DFT results

compound  symmetry  method  result
Ga3Al2N4P  #160  OFR2  cell volume (hexagonal axes, Z = 3) 374.5 Å³
NaLiZnO2  #156  DFT-r2SCAN  cell volume (5 atoms) 53.50 Å³; volume per atom 10.70 Å³
Li2O  Pnma  DFT-r2SCAN  unit cell volume 90.91 Å³; number of formula units Z 4
Rh2IrZnAl2  #38  DFT-r2SCAN  unit cell volume 159.2 Å³; number of atoms in the cell 12
RhTeS2  #12  HISS  conventional cell volume (8 atoms) 165.7 Å³
Rb2TaBr6  #225  DFT-r2SCAN  volume of the conventional unit cell (36 atoms) 1192 Å³
AlC2P  P-4m2  DFT-r2SCAN  unit cell volume (Z = 1) 41.88 Å³
ScSn  #63  DFT-r2SCAN  unit cell volume 189.9 Å³; number of formula units Z 4
Mg3Au4Al  #123  r²SCAN+D3(BJ)-ATM+SOC  cell volume V 134.2 Å³; number of atoms in the cell 8
half-Heusler ZrRhSb  -  r²SCAN+rVV10  unit cell volume 247.9 Å³; number of formula units Z 4
AgBS2  #15  DFT-r2SCAN  unit cell volume 316.6 Å³; number of formula units Z 4
La2AgGa3  #156  DFT-HSE06  unit-cell volume (6 atoms) 144.5 Å³
Fe2As  P4/nmm  PBE0  unit cell volume 85.86 Å³; number of formula units Z 2
Nb3Be3Ga2  #63  DFT-r2SCAN  unit cell volume (Z = 4) 428.8 Å³
Nb2ZrS4Te2  #164  r²SCAN+rVV10  cell volume V 207.3 Å³; number of formula units Z 1
K2LaO6At  #225  DFT-PBEsol  unit cell volume (40 atoms) 646.9 Å³
PtSnO4  #14  r²SCAN+rVV10  unit cell volume (Z = 2) 136.6 Å³
Mg3Hg  Pm-3m  DFT-r2SCAN  unit-cell volume 83.08 Å³; number of formula units Z 1; volume per atom 20.77 Å³
Fe2Ni  P-3m1  EAM (force field)  unit cell volume (3 atoms) 34.93 Å³
tetragonal ZrO2  -  DFT-r2SCAN  cell volume V 67.84 Å³; number of atoms in the cell 6; volume per atom 11.31 Å³
PtCu2  P-62m  DFT-r2SCAN  volume of the unit cell (9 atoms) 119.5 Å³
MgTiO3 perovskite  #62  rigid-ion Morse (force field)  unit cell volume 201.6 Å³; number of formula units Z 4; volume per atom 10.08 Å³
Sr2TiNbO6  P4/mmm  DFT-PBEsol  cell volume (Z = 1) 124.0 Å³
CeCuSiH  #164  DFT-r2SCAN  conventional cell volume 119.6 Å³; number of atoms in the cell 8; volume per atom 14.95 Å³
PbSn2HgSe4  #10  PET-OMat-S (machine-learned potential)  volume of the conventional unit cell (Z = 1) 220.7 Å³; volume per atom 27.59 Å³
BaAl4  #139  DFT-PBE  volume of the conventional unit cell (10 atoms) 237.5 Å³
KEuPSe4  P21/m  AM05  conventional cell volume (14 atoms) 410.2 Å³; volume per atom 29.30 Å³
BaGaUO5  #15  r²SCAN+U  unit-cell volume (32 atoms) 523.2 Å³
Al2SiSe  I-42d  DFT-r2SCAN  unit-cell volume 374.9 Å³; number of formula units Z 4
Mg4Pd2Ag3  #164  DFT-PBEsol  volume of the conventional unit cell 149.6 Å³; number of formula units Z 1
Cs2LiInF6  #225  PBE0  unit cell volume (Z = 4) 671.2 Å³
CuAl3  #139  EAM (force field)  unit-cell volume (8 atoms) 124.7 Å³